We ran HSE06 on TiNbF6 (#139) and found that its maximum magnitude of the atomic-sphere moment μ(Nb) is 0.98 Bohr magnetons and its maximum magnitude of the atomic-sphere moment μ(Ti) is 0.76 Bohr magnetons. We ran r2SCAN+rVV10 shifted to the HSE06 gap on K2BiScSe4 (P2/m) and found that its calculated absorption threshold measured from the band-gap energy is 0.41 eV, its optical absorption edge at 10 μm⁻¹ (direct transitions only) is 2.95 eV, its linear absorption coefficient (direct transitions, 589 nm) is 0.00 per μm and its ideal solar cell efficiency for a 0.5 μm thick absorber with direct absorption only is 6.8 %. When HgSb2 (#164) is calculated with r²SCAN, the electrical resistivity along the a axis at 300 K is 39 μΩ·cm and the ρc(300 K) is 29 μΩ·cm. We ran r2SCAN+U+rVV10 on InCrSnCl6 (#149) and found that its ΔE to next VB (same spin) is 0.37 eV.